DFT results

* Pb7S2Se2Te3 (P-1), substitutional Al on the Pb site (AlPb) (next to 2 S and 4 Se), 1 in 14: r²SCAN mean distance from the doped site to its 6 nearest neighbours 2.860 Å, change in volume per atom 0.437 %